Crystal & Space group & Functional & rms displacement of O along the a axis at 298 K [Å] & b-axis RMS displacement of O at 298 K [Å] & O c-axis RMS displacement at 298 K [Å] \\
\hline
copper(II) orthophosphate & P-1, triclinic & r2SCAN & 0.088 & 0.097 & 0.088 \\